Simulation summary

Compound, Space group, System, Method, Remark, Result
Ba3MgRu2O9, P63/mmc, at 300 K, r²SCAN, -, phonon thermal conductivity 4.1 W m-1 K-1; phonon thermal conductivity of the isotopically pure crystal 4.2 W m-1 K-1; phonon thermal conductivity κph in grains of size 100 nm 3.0 W m-1 K-1; lattice contribution to the thermal diffusivity 1.7 mm²/s; constant-volume heat capacity 2.45 MJ/(m³ K); heat-capacity-weighted anharmonic phonon linewidth as a percentage of frequency 1.8
Ca2ZrTiGe2O10, P-1, at 600 K, r²SCAN, -, phonon thermal conductivity 2.0 W m-1 K-1; phonon thermal conductivity of the isotopically pure crystal 2.1 W m-1 K-1; phonon thermal conductivity κph in grains of size 100 nm 1.9 W m-1 K-1; lattice contribution to the thermal diffusivity 0.68 mm²/s; constant-volume heat capacity 3.01 MJ/(m³ K); heat-capacity-weighted anharmonic phonon linewidth as a percentage of frequency 7.1
BiScO4, Cmmm, at 600 K, r²SCAN, -, phonon thermal conductivity 10 W m-1 K-1; phonon thermal conductivity of the isotopically pure crystal 10 W m-1 K-1; phonon thermal conductivity κph in grains of size 100 nm 7.2 W m-1 K-1; lattice contribution to the thermal diffusivity 3.4 mm²/s; constant-volume heat capacity 3.00 MJ/(m³ K); heat-capacity-weighted anharmonic phonon linewidth as a percentage of frequency 3.1
HoLiO2, "P21/c, No. 14", 600 K, r²SCAN, -, κ_lat (a axis) 3.5 W m-1 K-1; LTC along the b-axis 3.3 W m-1 K-1; κ_lat (c axis) 3.0 W m-1 K-1
Ni3P, I-4, at 600 K, r²SCAN, "metallic, and in good metals electrons carry most of the heat; the lattice part leaves out scattering by electrons, so may be too high", phonon thermal conductivity 1.6 W m-1 K-1; phonon thermal conductivity of the isotopically pure crystal 1.7 W m-1 K-1; phonon thermal conductivity κph in grains of size 100 nm 1.5 W m-1 K-1; lattice contribution to the thermal diffusivity 0.44 mm²/s; constant-volume heat capacity 3.78 MJ/(m³ K); heat-capacity-weighted anharmonic phonon linewidth as a percentage of frequency 5.0
Cu2Ca3O4Br2, "I4/mmm, No. 139", 600 K, r2SCAN+rVV10, -, phonon thermal conductivity 2.1 W m-1 K-1; phonon thermal conductivity of the isotopically pure crystal 2.1 W m-1 K-1; phonon thermal conductivity κph in grains of size 100 nm 1.9 W m-1 K-1; lattice contribution to the thermal diffusivity 0.83 mm²/s; constant-volume heat capacity 2.54 MJ/(m³ K); heat-capacity-weighted anharmonic phonon linewidth as a percentage of frequency 7.4
Y3ONTe2, "Pnma, No. 62", 300 K, r²SCAN, -, phonon thermal conductivity 2.7 W m-1 K-1; phonon thermal conductivity of the isotopically pure crystal 2.7 W m-1 K-1; phonon thermal conductivity κph in grains of size 100 nm 2.1 W m-1 K-1; lattice contribution to the thermal diffusivity 1.7 mm²/s; constant-volume heat capacity 1.56 MJ/(m³ K); heat-capacity-weighted anharmonic phonon linewidth as a percentage of frequency 1.4
SnBeAg2S4, "I-4, No. 82", 300 K, r²SCAN, -, κ_lat (a axis) 1.1 W m-1 K-1; LTC along the b-axis 1.1 W m-1 K-1; κ_lat (c axis) 0.83 W m-1 K-1
NaAlW2O8, C2/c, at 300 K, r²SCAN, -, phonon thermal conductivity 1.8 W m-1 K-1; phonon thermal conductivity of the isotopically pure crystal 1.8 W m-1 K-1; phonon thermal conductivity κph in grains of size 100 nm 1.6 W m-1 K-1; lattice contribution to the thermal diffusivity 0.85 mm²/s; constant-volume heat capacity 2.16 MJ/(m³ K); heat-capacity-weighted anharmonic phonon linewidth as a percentage of frequency 4.0
Al2Zn2S5, "P21, No. 4", 600 K, r²SCAN, -, κ_lat (a axis) 3.9 W m-1 K-1; LTC along the b-axis 4.8 W m-1 K-1; κ_lat (c axis) 3.6 W m-1 K-1
VHoO3, "Pnma, No. 62", 600 K, r2SCAN+U, -, phonon thermal conductivity 3.3 W m-1 K-1; phonon thermal conductivity of the isotopically pure crystal 3.4 W m-1 K-1; phonon thermal conductivity κph in grains of size 100 nm 2.7 W m-1 K-1; lattice contribution to the thermal diffusivity 0.96 mm²/s; constant-volume heat capacity 3.49 MJ/(m³ K); heat-capacity-weighted anharmonic phonon linewidth as a percentage of frequency 4.1
ZnGdCsSe3, "Cmcm, No. 63", 300 K, r2SCAN+rVV10, -, κ_lat (a axis) 2.5 W m-1 K-1; LTC along the b-axis 0.67 W m-1 K-1; κ_lat (c axis) 1.3 W m-1 K-1